When Ge2As3P (Pmm2) is calculated with HSE, the unit cell volume is 621.1 Å³ and the number of atoms in the cell is 24.
When SrIr<sub>2</sub>As<sub>2</sub> (#139) is calculated with GGA-PBEsol, the unit cell volume (10 atoms) is 196.9 Å³.
We ran GGA-PBEsol on HfZr2N3 (C2/m) and found that its unit cell volume is 280.0 Å³ and its number of formula units Z is 4.
We ran r²SCAN on LaPt<sub>2</sub>Sb (#62) and found that its unit cell volume is 358.1 Å³ and its number of formula units Z is 4.